Simulation summary

Ge2Pd6S in P-62m / DFT-PBEsol / unit cell volume (9 atoms): 130.3 Å³
FeMn2Ni9 in P-3m1 / DFT-r2SCAN / unit cell volume (12 atoms): 132.7 Å³ / volume per atom: 11.06 Å³
Mo3S5Se3W in Pm / GFN1-xTB (tight binding) (remark: doubtful: it relaxed to a cell whose proportions differ from the given one's by over 8%) / unit cell volume: 219.7 Å³ / number of formula units Z: 1
Al2AsB2N2P in P-6m2 / PBE+D3(BJ) / conventional cell volume: 116.1 Å³ / number of formula units Z: 1 / volume per atom: 14.51 Å³
LuNiSn in Pnma / DFT-r2SCAN / cell volume V: 230.3 Å³ / number of formula units Z: 4
H2I2Mn in C2/m / r2SCAN+U+rVV10 / unit-cell volume (10 atoms): 267.1 Å³
InPd2Pt6 in Imm2 / DFT-r2SCAN / volume of the unit cell (Z = 2): 280.0 Å³ / volume per atom: 15.56 Å³
Na2PaTi2S6 in C2/m / DFT-r2SCAN / volume of the conventional unit cell (Z = 2): 476.5 Å³ / volume per atom: 21.66 Å³